DFT results

ordered CdTe₀.₈₇₅Se₀.₁₂₅ [F4̄3m] was studied in strained cells' stresses (r²SCAN+rVV10), where its input longitudinal modulus for the AMSET calculation equals 63 GPa.
Within r²SCAN+rVV10, MoSe₄Te₂V₂ [P3m1] is found to have a shortest V–Se bond length of 2.51 angstrom and a shortest Mo–Te bond length of 2.70 angstrom.
Within r²SCAN, Ba₃In₂O₁₆P₄ [P2₁/c] is found to have a root-mean-square displacement of barium atoms along a at 298 K of 0.099 angstrom, a u_rms(Ba) along b at 298 K of 0.104 angstrom, an rms displacement of Ba along c at 298 K of 0.095 angstrom, a root-mean-square displacement of indium atoms along a at 298 K of 0.076 angstrom, a u_rms(In) along b at 298 K of 0.072 angstrom and an rms displacement of In along c at 298 K of 0.074 angstrom.
Zr3Ti3GeSi2 [P-62m] was studied in r²SCAN, where its ratio of absorption cross-section to particle volume for a small sphere suspended in water at wavelengths of 400 to 700 nm equals 15 μm²/μm³ and its ratio of absorption cross-section to particle volume for a small sphere suspended in water at wavelengths of 700 to 1350 nm equals 3.9 μm²/μm³.
Ag₂Br₆HgSr [R3] was studied in r²SCAN+rVV10, where its average volume per atom equals 29.6 Å3/atom.
Within r²SCAN, La2BeAl2O7 [P-421m] is found to have an average volume per atom of 12.8 Å3/atom.
Within r²SCAN, Cs₂O₁₁Sb₄ [C2/m] is found to have a per-atom electron population of the occupied Cs(5p) states of 6.0, a centre of gravity of the occupied Cs 5p states with respect to the top of the valence band of -5.72 eV, a per-atom electron population of the occupied Sb(5s) states of 0.7, a centre of gravity of the occupied Sb 5s states with respect to the top of the valence band of -7.82 eV, a per-atom electron population of the occupied Sb(5p) states of 1.1 and a centre of gravity of the occupied Sb 5p states with respect to the top of the valence band of -4.26 eV.
CaCoF₆ [R3̄] was studied in r²SCAN+U and HSE06, where its frequency of the strongest IR mode equals 623 cm⁻¹, its maximum IR mode intensity equals 1010 km/mol, its combined IR intensity of all vibrational modes equals 2315 km/mol and its maximum polar LO phonon wavenumber equals 706 cm⁻¹.